[r2SCAN meta-GGA] VRu2Ir [P1] (remark: metallic, and in good metals electrons carry most of the heat): bulk over shear modulus = 1.86, longitudinal sound speed = 6.31 km/s, transverse sound speed = 3.53 km/s, mean sound speed = 3.93 km/s, Debye temperature = 491 K, minimum lattice thermal conductivity = 1.3 W/(m K)
[r²SCAN and r²SCAN+rVV10] NH4NaSO4·2H2O [P2_12_12_1]: refractive indices for light polarised (along a) = 1.454, refractive indices for light polarised (along b) = 1.477, refractive indices for light polarised (along c) = 1.478 [experimental value: refractive index = 1.44 (lecontite, at 589 nm, least principal value), refractive index = 1.453 (lecontite, at 589 nm, greatest principal value)]
[r2SCAN meta-GGA] AgAlS2 [Pna21]: static dielectric constant = 8
[revPBE] Ba3Sr2Ti5O15 [C2/m]: formation energy = -2.9 eV/atom